First-principles data

Ag2BiCuF8 in No. 2 | r2SCAN meta-GGA | density of states at the Fermi level with spin-orbit coupling: 0.40 per eV per atom
LaMgIr in No. 189 | r2SCAN meta-GGA | formation energy from the elements: -0.65 eV atom⁻¹
CsK4AuBi2 in P63/mmc | r2SCAN+rVV10 | calculated minimum vertical gap between the valence and conduction bands: 0.56 eV | calculated band gap with SOC: 0.15 eV
Zr3S2Te4 in P3m1 | BEEF-vdW (remark: doubtful: it includes the strain energy of another functional's geometry) | formation energy from the elements: -1.11 eV atom⁻¹
Sc4RhIr3 in No. 139 | r2SCAN meta-GGA | reflectivity at 450 nm: 30 % | reflectivity at 550 nm: 53 % | reflectivity at 633 nm: 65 % | reflectivity at 650 nm: 66 %
CaMg2Ni2 in No. 139 | r2SCAN meta-GGA | product of resistivity and electron mean free path along the least favourable axis: 17.9 ×10⁻¹⁶ Ω m²
K3GaO3 in No. 12 | r2SCAN meta-GGA | energy above the hull (EAH): 0.0 meV/atom | E_coh: 3.76 eV atom⁻¹ | crystal density: 3.15 g/cm³
Fe3S8 in No. 148 | r2SCAN meta-GGA | average QTAIM charge of Fe: 0.87 e | average QTAIM charge of S: -0.33 e
ordered zincblende Si0.5Ge0.5 in No. 216, S diffusing interstitially, q = 0 | HSE06 hybrid DFT (remark: The program warned of excitonic_instability at the lowest form or on the highest hop, so an electronic state may not be the lowest; At the highest saddle the closed shell isn't the lowest electronic state) | barrier to long-range migration in three dimensions: 1.82 eV
delta′-LiAl3 | revPBE+D3 | compression modulus: 76 GPa
MgBeSe2 in I-42d, Li on Mg's site | r2SCAN with HSE06 band edges (remark: further charges may be stable) | PL band width W(300 K) for electron capture by the 0 state: 0.42 eV
monoclinic HfO2 in No. 14, Sr–N defect pair (Sr_Hf–N_O) | r2SCAN meta-GGA | lowest obtained energy ΔE_min at 4.6 Å defect spacing and charge -3, measured from the closest-pair configuration: -0.40 eV | lowest obtained energy ΔE_min at 4.92 Å defect spacing and charge -3, measured from the closest-pair configuration: -0.50 eV
RbPbTiCl6 in No. 1 | r2SCAN+U+rVV10 | electron effective mass at 17° from the c axis: 6.5 m_e | electron effective mass m* along a direction tilted 18° from the reciprocal axis b*: 12 m_e | me* at 16° from the (100) plane normal: 20 m_e
Heusler ScAu2In | r2SCAN meta-GGA | peak center of the strongest Raman line: 68 1/cm
CaIr3Ge2 in P6/mmm | r2SCAN meta-GGA | Ca 3d projected DOS at the Fermi level (states/eV per Ca atom): 0.14 | Ir 5d projected DOS at the Fermi level (states/eV per Ir atom): 0.48 | Ge 4s projected DOS at the Fermi level (states/eV per Ge atom): 0.045 | Ge 4p projected DOS at the Fermi level (states/eV per Ge atom): 0.25
K4B10O15(OH)4 in No. 15, K vacancy (V_K), site 8f at 0.22 0.39 0.35 | DD-RSH-CAM (remark: further charges may be stable) | (0/−) defect level above the top of the valence band: 3.68 eV | (0/−) defect level below the bottom of the conduction band: 6.34 eV